DFT results

We ran HSE06 on RhCoScSi2 (space group I-4m2) and found that its cell volume V is 143.3 Å³ and its number of formula units Z is 2. We ran r2SCAN+rVV10 on Sc2BaF8 (space group C2) and found that its unit cell volume is 319.9 Å³ and its number of atoms in the cell is 22. We ran r²SCAN on Rh4YLa3 (space group Cm) and found that its unit-cell volume (Z = 2) is 366.8 Å³. When PdPt3Ni4Si8 (space group Pm) is calculated with PET-OMat-S (machine-learned potential), the volume of the unit cell (16 atoms) is 220.2 Å³ and the volume per atom is 13.76 Å³.